DFT results

- Mn4Al11 [P-1]: r2SCAN meta-GGA unit cell volume (15 atoms) 213.5 Å³
- ReFeIr$_2$ [#123]: r2SCAN meta-GGA unit cell volume (Z = 1) 55.56 Å³